Calculated properties

crystal; symmetry; method; result
tetragonal MgSiSr; P42/mmc; SevenNet-0 (machine-learned potential); "conventional cell volume (Z = 2) 177.7 Å³; volume per atom 29.62 Å³"
monoclinic Bi16O40SiZr7; Cm; r2SCANh; "conventional cell volume (128 atoms) 1701 Å³; volume per atom 13.29 Å³"
tetragonal Al3As5In2; I-4m2; HSE; "conventional cell volume 499.8 Å³; number of atoms in the cell 20; volume per atom 24.99 Å³"
trigonal AlIn5P4Sb2; P3m1; r2SCAN+D3(BJ)-ATM+SOC; conventional cell volume (12 atoms) 328.9 Å³
cubic boron arsenide; F-43m; GGA-PBEsol; conventional cell volume (Z = 4) 109.3 Å³
orthorhombic Cr2MoO9; Cmmm; PET-OMat-S (machine-learned potential); "conventional cell volume 343.5 Å³; number of atoms in the cell 24"
CdHgSeTe; Pmm2; LAK; "conventional cell volume 137.2 Å³; number of formula units Z 1"
cinnabar cadmium telluride; -; GGA-PBE; "conventional cell volume 193.4 Å³; number of atoms in the cell 6"
monoclinic As2CrCsO8; C2/m; r2SCAN+U; conventional cell volume (24 atoms) 383.0 Å³
tetragonal AsCa4Sb; P4/mmm; PET-OMat-S (machine-learned potential); "conventional cell volume 187.4 Å³; number of formula units Z 1"
orthorhombic AlAu4GaY6; Cmmm; GGA-PBEsol; "conventional cell volume 538.0 Å³; number of formula units Z 2"
tetragonal CuPd8; I4/mmm; vdW-DF3-opt1; "conventional cell volume 260.2 Å³; number of atoms in the cell 18"